Al6Ag2AsP3Te4 (Fmm2) | DFT-PBEsol | formation energy -0.37 eV per atom
ordered Ta0.25Nb0.75C (P21/m), pressure: 3 GPa | DFT-PBEsol | lattice constant a 6.268 Å | lattice constant b 4.441 Å | lattice constant c 7.002 Å | density 9.671 g/cm³ | mean distance to the nearest neighbour 2.205 Å | mean distance from the C site to its 6 nearest neighbours 2.217 Å
SnScCuSe3 (P21/m) | r²SCAN shifted to the HSE06 gap | refractive index at long wavelengths 3.30 | electronic permittivity 10.9 | refractive index at 589 nm 4.05 | birefringence at long wavelengths 0.269 | birefringence at 589 nm 0.716 | onset of direct absorption at 1 per μm 2.09 eV
LuCsS2 (R-3m), T = 600 K | r²SCAN+rVV10 | frequency below which heat is carried (50%) 48 cm-1 | frequency below which heat is carried (90%) 108 cm-1